Computed values

Calculations on LiBa5Nb4O15 (R-3m) with r2SCAN yield a least plasma energy over polarisations of 0.30 eV, a ratio of the second-greatest to the greatest of the three principal plasma energies of 1, a share of sunlight that a flat surface absorbs of 82 %, a transmittance of daylight through a film 10 nm thick of 96 %, a plasmonic quality −ε1/ε2 at 633 nm of 0.00 and a reflectance at 633 nm of 10 %.